{"compound": "intermetallic LaMg9Zn3", "space_group": "C2/m", "method": "r2SCAN", "number of electrons per f.u. not assigned to any atom": 0.62}